Simulation summary

crystal, symmetry, functional, magnetic moment [μ_B/atom]
Hf2InC MAX phase, P63/mmc, DFT (PBEsol), 0.00
CrBaSeO6, "C2, No. 5", r2SCAN meta-GGA, 0.00